DFT results

compound, symmetry, method, result
NaLiSiF6, P312, r2SCAN, electron eff. mass (ab plane) 0.63 mₑ; conduction-band effective mass along c 0.61 mₑ
CdKCsH4, "Cmcm, No. 63", r2SCAN, conduction-band effective mass along c 0.43 mₑ; electron effective mass me* along the b direction 0.53 mₑ; electron effective mass along [100] 1.1 mₑ
IrAlYO6, "P-31c, No. 163", r2SCAN, electron eff. mass (ab plane) 2.3 mₑ; conduction-band effective mass along c 5.4 mₑ
ThRb2Cl8, "C2/m, No. 12", r²SCAN+rVV10, electron effective mass along a direction 3° from [101] 16 mₑ